Calculated properties

DFT-r2SCAN predicts that Sr₂AlSn₂ (space group Ibam) has a real part ε1 of the complex permittivity for 633 nm light of 7.9 and an ε2 at 633 nm of 10. DFT-r2SCAN predicts that Ta₃WB₄ (space group Amm2) has an ε2 at 633 nm of 22. r2SCAN+rVV10 gives Y₄GeSb₂Se (space group P2/m) a real part ε1 of the complex permittivity for 633 nm light of 6.7 and an ε2 at 633 nm of 11. r2SCAN+rVV10 predicts that AuGeSe₃ (space group C2/m) has a real part ε1 of the complex permittivity for 633 nm light of 7.0 and an ε2 at 633 nm of 11. DFT-r2SCAN gives Ti₃AlC₄ (space group Pm3̄m) a real part ε1 of the complex permittivity for 633 nm light of 1.3 and an ε2 at 633 nm of 16. DFT-r2SCAN predicts that Mg₃IrZn₈ (space group R3m) has a real part ε1 of the complex permittivity for 633 nm light of -2.2 and an ε2 at 633 nm of 41. DFT-r2SCAN gives NbCuSn (space group Pnma) a real part ε1 of the complex permittivity for 633 nm light of 5.0 and an ε2 at 633 nm of 21. r2SCAN+rVV10 predicts that BaNi (space group P63/mmc) has a real part ε1 of the complex permittivity for 633 nm light of 3.4 and an ε2 at 633 nm of 13. DFT-r2SCAN predicts that NdOs4B4 (space group P42/n) has a real part ε1 of the complex permittivity for 633 nm light of 16 and an ε2 at 633 nm of 18. DFT-r2SCAN predicts that ZrSe (space group P6₃/mmc) has a real part ε1 of the complex permittivity for 633 nm light of 0.47 and an ε2 at 633 nm of 17. DFT-r2SCAN predicts that Ce4AmN5 (space group I4/mmm) has a real part ε1 of the complex permittivity for 633 nm light of 6.6 and an ε2 at 633 nm of 4.6. DFT-r2SCAN gives LaPdPtAl (space group P6̄m2) a real part ε1 of the complex permittivity for 633 nm light of -3.6 and an ε2 at 633 nm of 9.3. DFT-r2SCAN predicts that Hf₃Ga (space group Cmcm) has a real part ε1 of the complex permittivity for 633 nm light of 2.4 and an ε2 at 633 nm of 23. DFT-r2SCAN predicts that Sc5Se4S (space group I4/m) has a real part ε1 of the complex permittivity for 633 nm light of -4.6 and an ε2 at 633 nm of 4.4. DFT-r2SCAN predicts that Au₆Ga₂Ge (space group C2/m) has a real part ε1 of the complex permittivity for 633 nm light of -20 and an ε2 at 633 nm of 20. DFT-r2SCAN gives NiPd2Pt2 (space group R-3m) a real part ε1 of the complex permittivity for 633 nm light of -16 and an ε2 at 633 nm of 21. DFT-r2SCAN gives Pt5ZnAs (space group P4/mmm) a real part ε1 of the complex permittivity for 633 nm light of -9.6 and an ε2 at 633 nm of 40. DFT-r2SCAN predicts that La₂Cu₃Zn₂ (space group Cmcm) has a real part ε1 of the complex permittivity for 633 nm light of -8.9 and an ε2 at 633 nm of 16. DFT-r2SCAN predicts that La₄TaN₅ (space group I4) has a real part ε1 of the complex permittivity for 633 nm light of 3.0 and an ε2 at 633 nm of 2.3. DFT-r2SCAN predicts that V4AlC2 (space group Cmcm) has a real part ε1 of the complex permittivity for 633 nm light of 6.2 and an ε2 at 633 nm of 22. DFT-r2SCAN gives YRh2Zn10 (space group Fmmm) a real part ε1 of the complex permittivity for 633 nm light of -10 and an ε2 at 633 nm of 15. DFT-r2SCAN predicts that Ni₇Ga (space group P6̄m2) has a real part ε1 of the complex permittivity for 633 nm light of -11 and an ε2 at 633 nm of 22. DFT-r2SCAN predicts that ZrTi4Cu (space group P4/mmm) has a real part ε1 of the complex permittivity for 633 nm light of -5.9 and an ε2 at 633 nm of 23. DFT-r2SCAN predicts that NbCo₉Al₂ (space group P4/mmm) has a real part ε1 of the complex permittivity for 633 nm light of 0.27 and an ε2 at 633 nm of 27.